Calculated properties

Q: What does r2SCAN give for MnAlSi₂ (P4₂/mnm, No. 136)?
A: The volume is 14 Å³/atom.